Simulation summary

r2SCAN meta-GGA predicts that monoclinic Ir2BaSi9 in C2/c has a shortest Si–Si bond length of 2.34 Å, a nearest-neighbour Ir–Si distance of 2.41 Å and a nearest-neighbour Ba–Si distance of 3.25 Å.

r²SCAN+rVV10 predicts that CsAgYCl6 in C2 has a nearest-neighbour Ag–Cl distance of 2.46 Å, a nearest-neighbour Y–Cl distance of 2.57 Å and a nearest-neighbour Cs–Cl distance of 3.41 Å.

r2SCAN meta-GGA predicts that PtAgAuZn in P4mm has a nearest-neighbour Pt–Zn distance of 2.59 Å, a nearest-neighbour Au–Zn distance of 2.76 Å and a nearest-neighbour Pt–Ag distance of 2.88 Å.

r²SCAN+rVV10 predicts that RbLiPaSe3 in Cmcm has a nearest-neighbour Li–Se distance of 2.52 Å, a nearest-neighbour Pa–Se distance of 2.87 Å and a nearest-neighbour Rb–Se distance of 3.45 Å.

r²SCAN+U predicts that monoclinic Mn3Hg2O8 in C2/m has a nearest-neighbour Mn–O distance of 1.86 Å and a nearest-neighbour Hg–O distance of 2.22 Å.

r2SCAN meta-GGA predicts that monoclinic TiMgNd2O6 in P2_1/c has a nearest-neighbour Ti–O distance of 1.96 Å, a nearest-neighbour Mg–O distance of 2.06 Å and a nearest-neighbour Nd–O distance of 2.35 Å.

r2SCAN meta-GGA predicts that rhombohedral HfMgAs2 in R-3m has a nearest-neighbour Hf–As distance of 2.72 Å and a nearest-neighbour Mg–As distance of 2.76 Å.

r2SCAN meta-GGA predicts that orthorhombic ScYSi2 in Amm2 has a shortest Si–Si bond length of 2.46 Å, a nearest-neighbour Sc–Si distance of 2.86 Å and a nearest-neighbour Y–Si distance of 2.87 Å.

r²SCAN+rVV10 gives C15H10N2OS in P-1 a nearest-neighbour C–H distance of 1.08 Å, a nearest-neighbour C–N distance of 1.16 Å, a nearest-neighbour C–O distance of 1.36 Å, a shortest C–C bond length of 1.38 Å and a nearest-neighbour C–S distance of 1.75 Å.

r²SCAN+rVV10 predicts that monoclinic Bi6IrRu in C2/m has a nearest-neighbour Ru–Bi distance of 2.69 Å and a nearest-neighbour Ir–Bi distance of 2.71 Å.

r2SCAN meta-GGA gives brannerite-type V2ZnO6 a nearest-neighbour V–O distance of 1.66 Å and a nearest-neighbour Zn–O distance of 1.96 Å.

r2SCAN meta-GGA gives rhombohedral In2IrRhLa6 in R-3 a nearest-neighbour La–Ir distance of 2.83 Å, a nearest-neighbour La–Rh distance of 2.83 Å and a nearest-neighbour La–In distance of 3.33 Å.